Computed values

## Mg1 O3 Ti1 in P4mm
MS2 results
formation energy: -2.87 eV per atom
experimental value: Mg1 O3 Ti1 (geikielite, rhombohedral, R-3): formation enthalpy = -1573 kJ/mol (298 K)

## Li1 O6 U1 V1 in P-1
r2SCAN meta-GGA results
hole effective mass at 24° from [11−1]: 2.7 m_0
hole effective mass at 17° from [1−10]: 3.1 m_0
hole effective mass at 2° from [011]: 7.2 m_0

## Fe1 Ga1 Ru2 in Fm-3m
r2SCAN meta-GGA results
reflectance at 450 nm: 62 %
reflectance at 550 nm: 58 %
reflectance at 633 nm: 62 %
reflectance at 650 nm: 62 %

## PaIr3 in Pm-3m
r2SCAN meta-GGA results
protactinium 6d occupation number per atom: 3.4
centre of gravity of the occupied Pa 6d states with respect to the Fermi energy: -4.11 eV
protactinium 5f occupation number per atom: 1.7
centre of gravity of the occupied Pa 5f states with respect to the Fermi energy: -2.49 eV
iridium 5d occupation number per atom: 7.7
centre of gravity of the occupied Ir 5d states with respect to the Fermi energy: -3.26 eV

## Cs3 Ir1 O4 in Pnma
r2SCAN meta-GGA results
volume: 24.1 Å3/atom

## Tl3(SeH)4 in P-1
r2SCAN+rVV10 results
centre of gravity of the occupied Se 4p states with respect to the Fermi energy: -2.83 eV

## Al2 Ga4 P1 Sb5 in P3m1
MACE-MPA-0 (machine-learned potential) results
formation energy: -0.17 eV per atom

## Ga2 Ir1 in Cmcm
r2SCAN meta-GGA results
worst-axis ρ0λ: 59.8 ×10⁻¹⁶ Ω m²

## S10 Sc3 Ta2 in P-1, no spin
r2SCAN+D4 results
formation energy: -1.55 eV per atom

## BiSb5 in Cc
HSE06 hybrid DFT results
calculated E_gap: 0.00 eV

## Ag1 In1 Mg2 Se4 in Cm, interstitial Fe atom (Fe_i)
r2SCAN+rVV10, against HSE06's band edges results
depth of the donor charge transition level from the CBM: 0.04 eV
depth of the deepest CTL from the closest band edge: 0.57 eV

## Au2 V1 in Immm
PET-OMat-S (machine-learned potential) results
remark: not the ground state; doubtful: it relaxed to a cell whose proportions differ from the given one's by over 8%
incompressibility: 126 GPa